rhombohedral Ga2CdLi8 (R-3m) was studied in DFT-r2SCAN, where its nearest-neighbour spacing d(Ga–Ga) equals 2.55 angstrom, its nearest-neighbour spacing d(Li–Li) equals 2.59 angstrom, its Li–Ga nearest-neighbor distance equals 2.75 angstrom and its Li–Cd nearest-neighbor distance equals 2.83 angstrom.

monoclinic Bi2AuK3 (C2/c) was studied in r2SCAN+rVV10, where its Au–Bi nearest-neighbor distance equals 2.74 angstrom and its K–Au nearest-neighbor distance equals 3.29 angstrom.